## KAgPuCl6 (P-31c)
r2SCAN+rVV10 shifted to the HSE06 gap results
computed onset above band gap: 0.00 eV
onset of direct absorption at 10 per μm: 4.05 eV
direct absorption at 589 nm: 6.7 per μm
efficiency of an ideal solar cell 0.5 μm thick by direct absorption: 19.3 %

## lithium osmium chloride (LiOsCl₆) (C2/m, monoclinic)
r2SCAN+rVV10 shifted to the HSE06 gap results
computed onset above band gap: 0.18 eV
onset of direct absorption at 10 per μm: 2.24 eV
direct absorption at 589 nm: 2.6 per μm
efficiency of an ideal solar cell 0.5 μm thick by direct absorption: 22.1 %

## (C₆H₁₂N₁₀)Cl₂ (P1̄, triclinic)
r2SCAN+rVV10 shifted to the HSE06 gap results
computed onset above band gap: 0.17 eV
onset of direct absorption at 10 per μm: 3.18 eV
direct absorption at 589 nm: 0.00 per μm
efficiency of an ideal solar cell 0.5 μm thick by direct absorption: 2.7 %

## C₁₂H₈BrF₃N₂O₃ (P1̄, triclinic)
r2SCAN+rVV10 shifted to the HSE06 gap results
computed onset above band gap: 0.03 eV
onset of direct absorption at 10 per μm: 3.06 eV
direct absorption at 589 nm: 0.00 per μm
efficiency of an ideal solar cell 0.5 μm thick by direct absorption: 3.3 %

## Nb-V-Ir-Sn compound NbVIr₂Sn₂ (Pm, monoclinic)
r2SCAN shifted to the HSE06 gap results
computed onset above band gap: 0.61 eV
onset of direct absorption at 10 per μm: 1.97 eV
direct absorption at 589 nm: 37 per μm
efficiency of an ideal solar cell 0.5 μm thick by direct absorption: 17.6 %

## potassium lithium zirconium selenide (KLiZrSe₃) (P2₁/m, monoclinic)
r2SCAN+rVV10 shifted to the HSE06 gap results
computed onset above band gap: 0.23 eV
onset of direct absorption at 10 per μm: 2.20 eV